DFT results

HgTl2SiSe4 [I-42m], +3% biaxial (100) strain at constant perpendicular cell length; hybrid DFT (HSE06); computed band gap 1.62 eV
magnesium manganese oxide MgMn4O8 [Pm]; hybrid DFT (HSE06); computed band gap 2.57 eV